r2SCAN meta-GGA predicts that Sn3Te4 (space group R-3m) has a total magnetic moment of 0.00 μB/formula unit.
r2SCAN meta-GGA predicts that Eu1 H8 Tc1 (space group I4mm, #107) has a magnetic moment of 6.0 μB per formula unit.
r2SCAN+rVV10 predicts that C4 I5 K4 Pt2 Rb5 (space group C2, #5) has a magnetic moment per formula unit of 0.00 μB.
r2SCAN meta-GGA predicts that Ag1 Gd1 S2 (space group P41212, #92) has a total spin moment of 0.00 μB/formula unit.
r2SCAN meta-GGA predicts that H1 Lu1 Rh3 (space group Pm-3m, #221) has a magnetic moment of 0.00 μB/formula unit.
TASK predicts that T-phase bismuth iron oxide has a total magnetization per formula unit of 0.00 μ_B.
r2SCAN meta-GGA gives H2 Mn1 Na2 O1 (space group Cmc21, #36) a magnetic moment of 0.00 μB per formula unit.
r2SCAN meta-GGA predicts that Ti2W3N6 (space group P6322) has a total spin moment of 0.00 μB/formula unit.
r2SCAN+rVV10 predicts that As3 Ca2 Mn2 Sb1 (space group Pmn21, #31) has a total spin moment per formula unit of 0.00 μB.
r2SCAN meta-GGA predicts that Ge3 Si1 Ti2 (space group C2221, #20) has a magnetic moment per formula unit of 0.00 μB.
HSE06 hybrid DFT predicts that Mn1 P1 Pd5 (space group P4/mmm, #123) has a total spin moment of 4.74 μB per formula unit.
r2SCAN meta-GGA predicts that Cr2 In2 Mn1 S6 (space group C2/m, #12) has a net magnetic moment of 0.00 μB per formula unit.
r2SCAN+rVV10 predicts that C2 La1 Na1 O6 (space group Pmc21, #26) has a net moment of 0.00 μB/formula unit.
r2SCAN+U+rVV10 predicts that Cl6 K2 Pb1 V1 (space group P-1, #2) has a magnetic moment of 0.00 μB/formula unit.
r2SCAN meta-GGA gives Co7 Fe4 Mn4 Si5 (space group R3m, #160) a magnetic moment of 24.15 μB per formula unit.
HSE06+D3 predicts that Cs2 K1 Sb1 (space group P63/mmc, #194) has a magnetic moment of 0.00 μB per formula unit.
r2SCAN meta-GGA predicts that O5 Sr2 Zn3 (space group Amm2, #38) has a magnetic moment per formula unit of 0.00 μB.
rev-vdW-DF2 gives Bi4 I2 Sr3 (space group I4/mmm, #139) a magnetic moment per formula unit of 0.00 μB.
r2SCAN+rVV10 gives B3 Nb2 (space group Cmcm, #63) a total spin moment per formula unit of 0.00 μB.
r2SCAN meta-GGA gives WC-type zirconium monotelluride a magnetic moment per formula unit of 0.00 μB.
r2SCAN+rVV10 gives Co1 Sb2 Ti1 Zn1 (space group P21/m, #11) (remark: the magnetic order is undecided) a total moment μ_tot of 0.77 μB per formula unit.
HSE06 hybrid DFT predicts that Co1 Mg1 Mn1 Pt1 (space group F-43m, #216) (remark: another spin order may be lower) has a net moment per formula unit of 5.70 μB.
PBE+U gives NiB2O4 (space group C2/c) a net magnetic moment of 0.00 μB/formula unit.
HSE06 hybrid DFT predicts that copper germanium selenide (space group Cc, #9) has a total magnetization per formula unit of 0.00 μ_B.
HSE06 hybrid DFT gives Ti2OBr6 (space group Pa-3) a total magnetic moment of 0.00 μB/formula unit.
r2SCAN+rVV10 gives C10H12CuN4O6 (space group P-1, #2) a magnetic moment of 0.00 μB/formula unit.
GGA-PBEsol gives Co4 Sc5 Si1 (space group P4/mmm, #123) (remark: another spin order may be lower) a magnetic moment per formula unit of 1.39 μB.
r2SCAN+rVV10 gives Sr2Mn4SbP3 (space group P4mm) a magnetic moment of 0.00 μB/formula unit.
r2SCAN+U predicts that Cr1 H2 Mn1 O4 (space group Cc, #9) has a net moment per formula unit of 1.00 μB.
HSE06 hybrid DFT gives Ag1 Ni1 Pt4 (space group P4/mmm, #123) a total magnetic moment of 2.00 μB per formula unit.
r2SCANh predicts that C16 Si15 Ti1 (space group P3m1, #156) has a net moment of 0.00 μB/formula unit.
r2SCAN+U+rVV10 predicts that double perovskite Y2CoMnO6 has a total magnetic moment of 6.0 μB/formula unit.